{"formula": "Ru3Ti5", "sg": "P4/mmm, #123", "xc": "HISS", "unit cell volume (8 atoms) [Å³]": 117.8}
{"formula": "Mg2Ge2P3As", "sg": "C2, #5", "xc": "PET-MAD-S 1.6 (machine-learned potential)", "unit cell volume (16 atoms) [Å³]": 364.8}
{"formula": "Hf2GeSiO8", "sg": "Imm2", "xc": "PBEsol", "unit cell volume [Å³]": 254.2, "number of formula units Z": 2}
{"formula": "NbCuO2S", "sg": "Cc, #9", "xc": "PBEsol", "unit cell volume (20 atoms) [Å³]": 263.1}
{"formula": "In4P2AsSb", "sg": "R3m", "xc": "SevenNet-l3i5 (machine-learned potential)", "unit cell volume (hexagonal axes) [Å³]": 711.2, "number of formula units Z": 3}
{"formula": "BiScRa2O6", "sg": "Fm-3m, #225", "xc": "PET-MAD-S 1.6 (machine-learned potential)", "unit cell volume [Å³]": 615.0, "number of atoms in the cell": 40}
{"formula": "PuTl2Br2Cl4", "sg": "C2/m, #12", "xc": "r²SCAN+U", "unit cell volume [Å³]": 586.3, "number of atoms in the cell": 18, "volume per atom [Å³]": 32.57}
{"formula": "Ag2MgBa3", "sg": "P4/mmm, #123", "xc": "r2SCAN", "unit cell volume (Z = 1) [Å³]": 219.7, "volume per atom [Å³]": 36.61}
{"formula": "Ta3Si5", "sg": "P4/mmm, #123", "xc": "PBEsol", "unit cell volume [Å³]": 119.1, "number of atoms in the cell": 8}
{"formula": "Sc2AlInN4", "sg": "Cm", "xc": "SevenNet-l3i5 (machine-learned potential)", "unit cell volume [Å³]": 179.2, "number of atoms in the cell": 16}
{"formula": "silver monoiodide", "sg": "I4/mmm, #139", "xc": "r²SCAN+rVV10", "unit cell volume [Å³]": 367.8, "number of atoms in the cell": 12, "volume per atom [Å³]": 30.65}
{"formula": "ordered Sn0.75Ge0.25Se", "sg": "Cm, #8", "xc": "PBEsol", "unit cell volume (16 atoms) [Å³]": 486.9}